Calculated properties

We ran AM05 on SrNiAlGe2 (I4mm, no. 107) and found that its volume of the unit cell is 187.7 Å³ and its number of formula units Z is 2.